Y3RuSb4 (space group R-3m), spin-unpolarized
functional: r2SCAN+rVV10
density: 6.86 g/cm³
E_coh per atom: 4.86 eV/atom
DOS(E_F): 0.315 per eV per atom